Calculated properties

PET-OMat-S (machine-learned potential) run on GeSi9 in R3m finished: cell volume (hexagonal axes, 30 atoms) = 621.0 Å³, volume per atom = 20.70 Å³